First-principles data

formula  symmetry  method  small-sphere absorption in water over the 400–700 nm range [μm²/μm³]  small-sphere absorption in water over the 700–1350 nm range [μm²/μm³]
tetragonal Mn2VNb  P4/mmm  r²SCAN  10  6.5
orthorhombic Bi3In3La2  Pmmm  r2SCAN+rVV10  16  3.0
orthorhombic ordered AgGa0.5Al0.5  Pmm2  r²SCAN  8.6  2.7
Ti2Nb3Al3  Pmmm  r²SCAN  13  4.0